DFT results

r2SCAN meta-GGA run on monoclinic Ca2Ir2Zn3 [#12] finished: E_above_hull = 46 meV atom⁻¹, E_coh = 3.69 eV atom⁻¹, DOS at the Fermi level = 0.45 per eV per atom, band-structure Sommerfeld coefficient γ_band = 7.35 mJ/(mol K²), calculated density = 8.10 g/cm^3, SOC-corrected formation energy = -0.419 eV atom⁻¹
r2SCAN meta-GGA run on tetragonal Y3Pt12Zn [#123] finished: E_above_hull = 6 meV atom⁻¹, E_coh = 6.00 eV atom⁻¹, DOS at the Fermi level = 0.76 per eV per atom, band-structure Sommerfeld coefficient γ_band = 28.5 mJ/(mol K²), calculated density = 16.72 g/cm^3, SOC-corrected formation energy = -0.839 eV atom⁻¹
r2SCAN, harmonic run on Ni4Be8Si [I4/m] finished: r2SCAN first phonon gap ω_top/ω_bottom (no gap = 1) = 1.04, E_ZPE (r2SCAN) = 71.1 meV atom⁻¹, DFT (r2SCAN) vibrational entropy at T = 298 K = 209 J/(mol K), CV per unit volume at 298 K (r²SCAN, harmonic) = 3.53 MJ/(m³·K)
r2SCAN meta-GGA run on monoclinic Sc4SbTe2Se [#10] finished: E_above_hull = 60 meV atom⁻¹, E_coh = 4.60 eV atom⁻¹, DOS at the Fermi level = 0.56 per eV per atom, band-structure Sommerfeld coefficient γ_band = 10.48 mJ/(mol K²), calculated density = 5.45 g/cm^3, SOC-corrected formation energy = -1.376 eV atom⁻¹
r2SCAN meta-GGA run on monoclinic VPtGe [#11] finished: E_above_hull = 67 meV atom⁻¹, E_coh = 5.22 eV atom⁻¹, DOS at the Fermi level = 0.38 per eV per atom, band-structure Sommerfeld coefficient γ_band = 2.70 mJ/(mol K²), calculated density = 11.94 g/cm^3, SOC-corrected formation energy = -0.458 eV atom⁻¹
PBEsol+DMFT run on cubic WMnCrAl [#216] finished: Sommerfeld coefficient γ = 26.616 mJ/(mol K²)
r2SCAN meta-GGA run on ScZrGe [P4/nmm] finished: E_above_hull = 64 meV atom⁻¹, E_coh = 5.28 eV atom⁻¹, DOS at the Fermi level = 0.58 per eV per atom, band-structure Sommerfeld coefficient γ_band = 4.08 mJ/(mol K²), calculated density = 5.54 g/cm^3
r2SCAN meta-GGA run on orthorhombic Ni2MnGe [#63] finished: E_above_hull = 45 meV atom⁻¹, E_coh = 4.37 eV atom⁻¹, DOS at the Fermi level = 0.30 per eV per atom, band-structure Sommerfeld coefficient γ_band = 2.84 mJ/(mol K²), calculated density = 8.05 g/cm^3
DFT (PBEsol) run on orthorhombic Ga2Al2N3As [#35] finished: lowest zone-center optical phonon frequency (negative if imaginary) = 130.8 cm-1, direction-averaged CLTE at room temperature = 5.147 ppm/K, Grüneisen constant γ at room temperature = 0.916, heat capacity at constant pressure (300 K) = 154.40 J/(mol K), entropy at 298.15 K = 151.12 J/(mol K)
r2SCAN meta-GGA run on orthorhombic Mg3Pd7P2 [#65] finished: E_above_hull = 73 meV atom⁻¹, E_coh = 3.98 eV atom⁻¹, DOS at the Fermi level = 0.35 per eV per atom, band-structure Sommerfeld coefficient γ_band = 10.0 mJ/(mol K²), calculated density = 7.47 g/cm^3
r2SCAN meta-GGA run on orthorhombic Cu4Au2Al [#65] finished: E_above_hull = 63 meV atom⁻¹, E_coh = 3.81 eV atom⁻¹, DOS at the Fermi level = 0.34 per eV per atom, band-structure Sommerfeld coefficient γ_band = 5.53 mJ/(mol K²), calculated density = 11.3 g/cm^3, SOC-corrected formation energy = -0.106 eV atom⁻¹
r2SCAN+rVV10 run on orthorhombic CaInSnBi [#47] finished: E_above_hull = 67 meV atom⁻¹, E_coh = 3.15 eV atom⁻¹, DOS at the Fermi level = 0.45 per eV per atom, band-structure Sommerfeld coefficient γ_band = 4.20 mJ/(mol K²), calculated density = 7.28 g/cm^3, SOC-corrected formation energy = -0.427 eV atom⁻¹